First-principles data

Within r2SCAN, monoclinic Al₁₀Si₂O₁₉ (Pm) is found to have a shear modulus G of 71.9 GPa, a Young's modulus (Y) of 179 GPa, a Poisson's ratio of 0.25, a theoretical density of 3.03 g/cm³, a bulk modulus B of 109 GPa and a universal anisotropy factor A_U of 0.94. As measured, Al5SiO9.5 (alloy, mullite, Pbam) has a density of 3.1 g/cm³ (single crystal, 298 K) and a bulk modulus of 169.4 GPa (single crystal, 298 K, derived from single-crystal elastic constants, Brillouin spectroscopy).
Within r2SCAN, orthorhombic TiTa₁₄Ru (Cmmm) is found to have an E_form of -0.06 eV/atom.
tetragonal Mg₅PtAu₄ (P4/mmm) was studied in r2SCAN, where its intensity reflection coefficient at 450 nm equals 82 %, its intensity reflection coefficient at 550 nm equals 84 %, its intensity reflection coefficient at 633 nm equals 85 % and its intensity reflection coefficient at 650 nm equals 85 %.
Within r2SCAN+U, BaNiF4 (Cmc21) (at 300 K) is found to have a frequency at 50% cumulative lattice thermal conductivity for 100 nm grains of 50 cm⁻¹ and a frequency at 90% cumulative lattice thermal conductivity for 100 nm grains of 231 cm⁻¹.
Within strained cells' stresses (r2SCAN+rVV10), trigonal ZrSe₂ (zirconium(IV) selenide) (P3̄m1) (temperature: 600, bands: hse06, carriers: electrons, doping: 19) is found to have a longitudinal elastic modulus (AMSET input) of 66 GPa.
cubic Cs₂KRhF₆ (Fm3̄m) was studied in r2SCAN, where its wavenumber of the highest-lying longitudinal polar phonon equals 549 cm⁻¹.
Within a dielectric-dependent hybrid with spin–orbit coupling, the β-Ga₀.₅Al₁.₅O₃/β-AlGaO₃ interface grown on β-AlGaO₃(2̄01) (remark: this method failed a lab check: barrier for holes) is found to have a VBO (β-Ga0.5Al1.5O3 − β-AlGaO3) of -0.203 eV.
Within r2SCAN, tetragonal Sr₂Ag₃Zn₄Ga (P4̄m2) is found to have a mean Bader charge on strontium atoms of 1.41 e, a mean Bader charge on silver atoms of -0.68 e, a mean Bader charge on zinc atoms of -0.11 e and a mean Bader charge on gallium atoms of -0.35 e.
Within r2SCAN, monoclinic Sr₂PtSn₂ (C2/m) is found to have an unscreened Drude plasma frequency ħω_p of 3.09 eV, a minimum principal-axis bare plasma energy ħω_p,min of 2.09 eV, a lowest plasmon energy ħω_pl of 11.61 eV, an opaque-surface solar absorptance α_sol of 53 %, a daylight transmittance of a 10 nm film of 33 % and a width of the energy range where the principal components of Re ε differ in sign of 0.00 eV.
tetragonal ZnBeO₂ (I4̄2d) was studied in r2SCAN+rVV10, where its K_0 equals 186 GPa.
Within r2SCAN+U, orthorhombic DyFeO₃ (dysprosium ferrite) (Pnma) is found to have an electron effective mass m_e* along the a direction of 2.1 mₑ, an electron effective mass along the c axis of 5.2 mₑ and an effective electron mass in the b direction of 6.9 mₑ.
The (101) surface of Ni3Pt4Sn (I4/mmm) (ending in half a plane of Ni over Pt) was studied in r2SCAN, where its on-site magnetic moment μ of the outermost Ni atoms equals 0.82 Bohr magnetons.
BaSiTeO6 (P312) was studied in r2SCAN, where its K_0 equals 117 GPa.
Within r2SCAN+rVV10, Rb4CuAuP2 (C2/m) is found to have a conduction-band effective mass of 0.40 mₑ.
Within r2SCAN+rVV10 with HSE06 band edges, S_Cl in monoclinic C₁₀Cl₈ (perchloronaphthalene) (P2₁/c) (site 4e at 0.47 0.5 0.16) is found to have an unpaired-electron count n_unp at a net charge of 0 of 1 and an unpaired-electron count n_unp at a net charge of -1 of 0.00.
Within r2SCAN+rVV10, trigonal RbYCu₂Sb₂ (P3̄m1) is found to have a volume-specific absorption cross-section σ_abs/V of a small sphere in H₂O (400–700 nm) of 14 μm²/μm³ and a volume-specific absorption cross-section σ_abs/V of a small sphere in H₂O (700–1350 nm) of 1.7 μm²/μm³.